When CoPtNi2 (space group Cmmm) is calculated with WC (remark: another spin order may be lower), the net moment is 3.41 μB per formula unit.

When Nd3BiO6 (space group R-3) is calculated with DFT (r2SCAN) (remark: 4f moments left out), the net moment is 0.00 μB per formula unit.

When TaW4N6 (space group P63/mcm) is calculated with DFT (r2SCAN), the net moment is 0.00 μB per formula unit.

When TlTa6S4 (space group Pmc21) is calculated with DFT (r2SCAN), the net moment is 0.00 μB per formula unit.

When Ta6In3C4 (space group P-6m2) is calculated with DFT (PBEsol), the net moment is 0.00 μB per formula unit.

When Y2NpO6 (space group P4_2/mnm) is calculated with DFT (r2SCAN), the net moment is 1.00 μB per formula unit.

When CsFeAlH6 (space group C2/m) is calculated with r2SCAN+rVV10, the net moment is 0.00 μB per formula unit.

When Au3IrOF4 (space group P-1) is calculated with DFT (r2SCAN), the net moment is 0.02 μB per formula unit.

We ran r2SCAN+rVV10 on K2LiTaSe2S2 (space group Fmm2) and found that its net moment is 0.00 μB per formula unit.

We ran DFT (r2SCAN) on MnAuSi2 (space group P1) and found that its net moment is 0.02 μB per formula unit.

We ran r2SCAN+rVV10 on Cd2Zn5Fe2S10 (space group P-4) and found that its net moment is 0.00 μB per formula unit.

We ran DFT (r2SCAN) on tetragonal tungsten disilicide (space group I4/mmm) and found that its net moment is 0.00 μB per formula unit.

When Ba2VO3F3 (space group Cm) is calculated with DFT (r2SCAN), the net moment is 0.00 μB per formula unit.

When Be2Sn2As3P (space group C2) is calculated with r2SCAN+rVV10, the net moment is 0.00 μB per formula unit.

When CeIrPtSi2 (space group P4/nmm) is calculated with DFT (r2SCAN), the net moment is 0.00 μB per formula unit.

We ran DFT (PBEsol) on TaTi3Co12 (space group Immm) (remark: another spin order may be lower) and found that its net moment is 10.85 μB per formula unit.

When K2EuSiSe5 (space group P21/c) is calculated with optB86b-vdW (remark: in its own antiferromagnetic order), the net moment is 0.00 μB per formula unit.

We ran r2SCAN+rVV10 on SnGe2O5 (space group Cmmm) and found that its net moment is 0.00 μB per formula unit.

When ScMn2 (space group Ama2) is calculated with DFT (r2SCAN), the net moment is 0.01 μB per formula unit.

We ran r2SCAN+rVV10 on K3Sc3Te2Se4 (space group P-3m1) and found that its net moment is 0.00 μB per formula unit.

When SrCaFeGeO6 (space group F-43m) is calculated with hybrid DFT (HSE06) (remark: another spin order may be lower), the net moment is 4.0 μB per formula unit.

When EuZn2Ge2 (space group I4/mmm) is calculated with DFT (r2SCAN), the net moment is 6.99 μB per formula unit.

We ran r2SCAN+rVV10 on ScTa3O9 (space group P2_1/m) and found that its net moment is 0.00 μB per formula unit.

When RhPd7 (space group Fm-3m) is calculated with DFT (r2SCAN), the net moment is 4.30 μB per formula unit.

When TbThAl6 (space group P-6m2) is calculated with DFT (r2SCAN) (remark: 4f moments left out), the net moment is 0.00 μB per formula unit.

When Cs3AuGe4 (space group Pmmn) is calculated with DFT (r2SCAN), the net moment is 0.00 μB per formula unit.

When Cu4Ti11S24 (space group R-3) is calculated with hybrid DFT (HSE06), the net moment is 0.00 μB per formula unit.

We ran DFT (r2SCAN) on LaCoGe (space group P4/nmm) and found that its net moment is 0.00 μB per formula unit.

When Si2B2O7 (space group C2) is calculated with DFT (PBE), the net moment is 0.00 μB per formula unit.

We ran DFT (r2SCAN) on Nd3AuO (space group Cmcm) (remark: 4f moments left out) and found that its net moment is 0.00 μB per formula unit.

We ran PBE+U on Co2SO5 (space group C2) and found that its net moment is 0.00 μB per formula unit.

When CoPdNi4 (space group P3m1) is calculated with WC (remark: another spin order may be lower), the net moment is 4.54 μB per formula unit.